DFT results

Formula; Symmetry; Functional; Result
tetragonal Sr-Pd-Al compound SrPd2Al9; I41/amd, tetragonal; r2SCAN; "unit cell volume (48 atoms) 834.2 Å³; volume per atom 17.38 Å³"
trigonal Mg-Pd-Al compound Mg3Pd4Al2; P-3m1, trigonal; EAM (force field); "unit cell volume 157.2 Å³; number of atoms in the cell 9"